{"formula": "Sc₄CS₃", "sg": "I4/mmm", "xc": "r2SCAN", "heat of formation [eV atom⁻¹]": -1.79}
{"formula": "GaAs/Al₀.₆₂₅Ga₀.₃₇₅As heterojunction, strained to Al₀.₆₂₅Ga₀.₃₇₅As (001)", "xc": "HSE06 + SOC", "conduction band lineup (Al₀.₆₂₅Ga₀.₃₇₅As measured from GaAs) [eV]": 0.313, "valence band lineup (GaAs measured from Al₀.₆₂₅Ga₀.₃₇₅As) [eV]": 0.373, "theoretical bandgap of GaAs [eV]": 1.283, "theoretical bandgap of Al₀.₆₂₅Ga₀.₃₇₅As [eV]": 1.969}
{"formula": "Ac6MnSi2S14", "sg": "P3", "xc": "r²SCAN+rVV10 shifted to the HSE06 gap", "direct-transition absorption onset at α = 1 × 10⁴ cm⁻¹ [eV]": 3.38, "theoretical absorption threshold measured from the band-gap energy [eV]": 0.67, "direct-transition absorption onset at α = 10 × 10⁴ cm⁻¹ [eV]": 4.05, "direct absorption coefficient at 589 nm [per μm]": 0.00, "theoretical maximum power conversion efficiency of a 0.5 μm thick solar cell from direct absorption [%]": 3.3}
{"formula": "CaLaY", "sg": "I4mm", "xc": "r2SCAN", "free-carrier plasma frequency [eV]": 1.94, "rms electron group velocity at EF [×10⁵ m/s]": 2.33, "ρλ [×10⁻¹⁶ Ω m²]": 32.7, "ħω_p,min [eV]": 1.93, "maximum Drude plasma frequency [eV]": 1.94, "ρ0λ along the best axis [×10⁻¹⁶ Ω m²]": 32.5}
{"formula": "InGa₇Te₂Se₆", "sg": "P3m1", "case": "at a pressure of 6 GPa", "xc": "HSE06+D3(BJ)", "theoretical minimum direct energy gap [eV]": 0.900}
{"formula": "Bi3InTe6", "sg": "R3m", "xc": "r²SCAN+rVV10", "elongation of the equilibrium morphology": 1}
{"formula": "CaAtBr", "sg": "C2/m", "xc": "r²SCAN+rVV10", "dNN(Ca–Br) [Å]": 2.90, "dNN(Ca–At) [Å]": 3.21}
{"formula": "La₂Co₅NiCu₄", "sg": "Cmmm", "xc": "HSE06", "magnetic moment [μB/atom]": 0.69}